## Ca₄GeN₄ (P2₁/c), Ni-on-Ge substitution, in the growth that favours it most
r²SCAN with HSE06 band edges results
ΔEf(q = 0) with the Fermi energy at the VBM: 2.08 eV
ΔEf(q = -1) with the Fermi energy at the VBM: 3.69 eV

## MgPd₄Ag₄ (I4/mmm), -1.5% biaxial strain in the (110) plane
r²SCAN results
average volume per atom: 15.9 Å³ per atom

## Y₃Mg₃CuAgAu (P6̄)
r²SCAN results
second-order elastic constant C11: 93.3 GPa
second-order elastic constant C12: 45.1 GPa
second-order elastic constant C13: 60.0 GPa
second-order elastic constant C33: 84.0 GPa
second-order elastic constant C44: 39.2 GPa

## Ba₂SnBi (P4/mmm)
PBEsol+D3 results
calculated energy gap: 0.00 eV

## CdSiAsP (I2₁2₁2₁), Cd and Si on each other's sites, charge: 0
r²SCAN results
ΔE for site exchange of a nearby atom pair: 1.81 eV

## Pt₅Ga₃ (Pbam)
r²SCAN results
DOS(EF): 0.29 per eV per atom

## CsLaMgI₆ (P312)
r²SCAN+rVV10 results
DOS-weighted average of E − E_VBM over occupied I 5p states: -0.93 eV

## holmium orthoferrite (HoFeO₃)
Boltzmann equation in r²SCAN results
coherence fraction κC/(κP + κC) at 300 K from r2SCAN BTE calculations: 10.58 %
average frequency-normalised phonon linewidth at 300 K (Boltzmann transport, r2SCAN): 2.81 %

## Tl₃U₂NpS₆ (C2/m)
r²SCAN+rVV10 results
hull distance: 50 meV/atom
cohesive energy: 4.92 eV atom⁻¹
ρ_calc: 7.79 g/cc
SOC-corrected formation energy: -1.314 eV atom⁻¹

## SbTe₂ (Cmce)
r²SCAN+rVV10 results
absorptive part of the interband relative permittivity at 0.5 eV: 36
absorptive part of the interband relative permittivity at 0.75 eV: 23
absorptive part of the interband relative permittivity at 1 eV: 18
absorptive part of the interband relative permittivity at 1.25 eV: 20
absorptive part of the interband relative permittivity at 1.5 eV: 28
absorptive part of the interband relative permittivity at 2 eV: 25

## CaCoGa₂ (Cmcm)
r²SCAN results
DOS(EF): 0.67 per eV per atom

## InGaPSb (R3m), +3.6% uniaxial strain along [0001]
PBEsol results
remark: without LO-TO splitting
highest phonon wavenumber at q = 0 (without LO–TO splitting): 303 cm⁻¹

## Zr₃Pd₂Zn₉ (Immm)
r²SCAN results
principal component of the electric field gradient at the palladium site: -3.34 ×10²¹ V/m²
asymmetry parameter η of the Pd EFG tensor: 0.18
magnitude of CQ(Pd): 53.3 MHz
highest Pd NQR frequency: 15.9 MHz

## BeSnPAs (I2₁2₁2₁)
PBEsol results
hole conductivity effective mass (directional harmonic mean): 0.179 m_e
isotropic shear modulus μ (Hill approximation): 46.66 GPa
isotropic Young's modulus in the Voigt–Reuss–Hill (VRH) scheme: 115.2 GPa
Poisson's ratio (Hill): 0.235
polycrystalline longitudinal elastic wave velocity vl: 5.358 km/s
transverse sound velocity vt of the polycrystalline aggregate: 3.154 km/s

## LaSc5Zn6 (Immm)
r²SCAN results
principal component of the electric field gradient at the lanthanum site: -5.10 ×10²¹ V/m²
asymmetry parameter η of the La EFG tensor: 0.11
magnitude of CQ(La): 25.4 MHz
highest La NQR frequency: 5.44 MHz

## TiCr₂ (Fd3̄m)
HSE12 results
lowest zone-center optical phonon frequency (negative if imaginary): 247.3 cm⁻¹

## K₂FeGeTe₄ (I4̄2m)
r²SCAN+rVV10 results
electron occupation of the 3p subshell per potassium atom: 6.0
DOS-weighted average of E − E_VBM over occupied K 3p states: -14.53 eV
electron occupation of the 3d subshell per iron atom: 6.4
DOS-weighted average of E − E_VBM over occupied Fe 3d states: -3.33 eV
electron occupation of the 4s subshell per germanium atom: 1.5
DOS-weighted average of E − E_VBM over occupied Ge 4s states: -9.26 eV

## CsLu₂CuS₄ (Cmcm)
r²SCAN results
enthalpy of formation: -1.83 eV atom⁻¹

## YFe (Pnma)
r²SCAN results
enthalpy of formation: 0.11 eV atom⁻¹

## MgHfO₃ (R3c)
r²SCAN results
high-frequency dielectric constant: 3.84
ε_ion: 12.4
refractive index: 1.96
linear birefringence: 0.026
reflectance R (hν < Eg): 0.105
optical polarizability: 6.59 Å³ per formula unit

## Tl2NiCl2F2 (C2/m)
r²SCAN+U+rVV10 results
magnetic moment: 0.00 μ_B/atom

## Ca₂GaGeN (P2₁/m)
r²SCAN results
ρ_calc: 3.89 g/cc
energy above the convex hull of competing phases: -25 meV/atom
cohesive energy: 3.98 eV atom⁻¹

## RaSn(BO₃)₂ (R3̄)
HSE06 results
calculated min. direct gap: 5.66 eV
calculated Eg (with SOC): 5.48 eV
calculated spin-orbit-corrected direct band-gap energy: 5.64 eV

## K2Cu3(SeO3)4 (P-1)
r²SCAN+U results
hull distance: 0.0 meV/atom
ρ_calc: 4.18 g/cc

## K₂SrSn₄ (C2/c)
r²SCAN results
electron occupation of the 3p subshell per potassium atom: 6.0
EF-referenced center of mass of the occupied K 3p partial DOS: -15.58 eV
electron occupation of the 5s subshell per tin atom: 1.6
EF-referenced center of mass of the occupied Sn 5s partial DOS: -7.05 eV
electron occupation of the 5p subshell per tin atom: 3.0
EF-referenced center of mass of the occupied Sn 5p partial DOS: -2.20 eV

## LiGeF₃ (R3m)
HSE06 with spin-orbit coupling results
HSE06 direct–fundamental gap difference including SOC: 0.32 eV
SOC-induced band gap narrowing (HSE06): 0.00 eV

## Fm-3m ScS(100) on Amm2 BaTiO3(100)
r²SCAN+rVV10 with HSE06 band edges results
remark: this method failed a lab check: a barrier's change between two metals on one substrate
Schottky barrier height for electrons: 0.26 eV
Schottky barrier height for holes: 3.26 eV

## Sr(VO)₂(AsO₄)₂ (P2₁2₁2₁)
r²SCAN+U results
average volume per atom: 13.1 Å³ per atom

## Gd2C2Cl (C2/c)
r²SCAN results
shortest C–C distance: 1.37 Å
shortest Gd–C bond length: 2.28 Å
shortest Gd–Cl bond length: 3.00 Å

## MgZn2-type CeOs₂
PBEsol with spin–orbit coupling results
dimensionless electron–phonon coupling (EPC) strength λ: 0.61
share of the total EPC constant due to the three lowest-frequency phonon branches: 25 %
superconducting transition temperature: 1.6 K
Tc (anisotropic): 1.5 K
superconducting transition temperature from the McMillan formula: 1.8 K
Allen–Dynes Tc: 1.8 K
experimental value: superconducting temperature = 1.1 K (C14 (hexagonal Laves, MgZn2 type), powder, midpoint of transition, ac magnetic susceptibility)

## VRuIrSi₃ (Pmm2)
HSE06 results
calculated energy gap: 0.00 eV

## Ru₃Al₂Si₃ (P1̄), Dy-on-Ru substitution, site 2i at 0.04 0.29 0.42
r²SCAN with HSE06 band edges results
remark: 4f levels left out
(0/+) CTL above the VBM: 0.23 eV
(0/+) CTL below the CBM: 0.37 eV
(−/0) CTL above the VBM: 0.30 eV
(−/0) CTL below the CBM: 0.30 eV